First-principles data

compound  space group  functional  result
HfRu2Si2  I4/mmm  r2SCAN  cell volume 153.3 Å³; number of formula units Z 2
ZrTiSi2  Pmn21  PBEsol  cell volume 127.4 Å³; number of formula units Z 2; volume per atom 15.93 Å³
rubidium iodide (RbI₂)  I4/mmm  HSE06  cell volume 656.1 Å³; number of formula units Z 4; volume per atom 54.67 Å³
radium protactinium nitride (RaPa₂N₄)  Fd3̄m  r2SCAN  cell volume 1076 Å³; number of formula units Z 8